When tetragonal LiSc2AuSn2 in P-4m2, No. 115 is calculated with r2SCAN+rVV10, the conventional cell volume is 129.7 Å³ and the number of atoms in the cell is 6.
We ran MACE-MPA-0 (machine-learned potential) on tetragonal Sr2Fe2OSe2F2 in I4/mmm, No. 139 and found that its conventional cell volume (18 atoms) is 333.8 Å³.
We ran r2SCAN+rVV10 on tetragonal CsHf8Nb8Si16Sb9Te7 in P4mm, No. 99 and found that its conventional cell volume is 1149 Å³ and its number of formula units Z is 1.
When monoclinic AcSn2Br7 in Cc, No. 9 is calculated with r2SCAN+rVV10, the conventional cell volume is 1279 Å³ and the number of formula units Z is 4.
We ran r2SCAN on tetragonal TiTa4N5 in I4/m, No. 87 and found that its conventional cell volume is 208.8 Å³ and its number of formula units Z is 2.
We ran r2SCAN on tetragonal LaCuAu2 in I4/mmm, No. 139 and found that its conventional cell volume (Z = 2) is 172.1 Å³.
When Hf3Zn3N in Fd-3m is calculated with r2SCAN+rVV10, the conventional cell volume is 1684 Å³ and the number of formula units Z is 16.
When tetragonal AgCu2PTe4 in I-42m, No. 121 is calculated with PBEsol, the conventional cell volume is 421.0 Å³, the number of formula units Z is 2 and the volume per atom is 26.31 Å³.
When Pb(BF4)2 in C2/m is calculated with HSE06, the conventional cell volume is 270.4 Å³ and the number of atoms in the cell is 22.
We ran MACE-MPA-0 (machine-learned potential) on orthorhombic BaVMnP2 in F222, No. 22 (remark: not the ground state) and found that its conventional cell volume (Z = 12) is 1198 Å³ and its volume per atom is 19.96 Å³.
When tetragonal SrSc2S4 in I422, No. 97 is calculated with r2SCAN+D3(BJ)-ATM, the conventional cell volume (14 atoms) is 359.0 Å³.
When TaMoSi2As2 in P4mm is calculated with HISS, the conventional cell volume (Z = 1) is 91.83 Å³.